Calculations on Ba$_2$TeSe (P4/mmm) with r2SCAN+rVV10 yield an energy above hull of 38 meV/atom, a cohesive energy of 4.63 eV/atom, a density of 5.02 g/cm³ and a formation energy with spin-orbit coupling of -2.213 eV/atom.

With r2SCAN meta-GGA, we obtain for Ti$_5$Si$_2$Te$_2$ (Cmce) a calculated band gap of 0.00 eV.

With r2SCAN meta-GGA, we obtain for Cu$_4$Te$_2$SeS (I$\bar{4}$2m) a mean Bader charge (Cu) of 0.39 e, a mean Bader charge (Te) of -0.11 e, a mean Bader charge (Se) of -0.58 e and a mean Bader charge (S) of -0.77 e.

Calculations on holes in CaAu2F8 (I422) with HSE06+SOC yield a Seebeck coefficient at 900 K (doping 1e+18 per cm³) of 874 μV/K, a Seebeck coefficient at 900 K (doping 1e+19 per cm³) of 675 μV/K, a Seebeck coefficient at 900 K (doping 1e+20 per cm³) of 477 μV/K and a Seebeck coefficient at 900 K (doping 1e+21 per cm³) of 278 μV/K.

Calculations on Co$_2$CuSi$_2$ (P4/mbm) with r2SCAN meta-GGA yield a mean interband ε2 from 800 to 2500 nm of 26.

Calculations on Sr$_{11}$Zn$_4$In$_9$ (Cmmm) with r2SCAN meta-GGA yield a mean Bader charge (Sr) of 1.27 e, a mean Bader charge (Zn) of -0.92 e and a mean Bader charge (In) of -1.14 e.

Calculations on barium plumbate (Imma) with r2SCAN meta-GGA yield a bulk over shear modulus of 2.86, a longitudinal sound speed of 4.58 km/s, a transverse sound speed of 2.24 km/s, a mean sound speed of 2.51 km/s, a Debye temperature of 298 K and a minimum lattice thermal conductivity of 0.80 W/(m K). Experimentally, BaPbO3 (phase not stated) has a Debye temperature of 166 K (oxygen-deficient, n-type).

Calculations on Sc$_2$NiSn (P2$_1$/m) with r2SCAN meta-GGA yield a field gradient Vzz (Ni) of 1.42 ×10²¹ V/m², a field gradient's asymmetry (Ni) of 0.18, a quadrupole coupling size (Ni) of 5.57 MHz, a highest NQR line (Ni) of 2.80 MHz, a field gradient Vzz (Sn) of 10.1 ×10²¹ V/m² and a field gradient's asymmetry (Sn) of 0.08.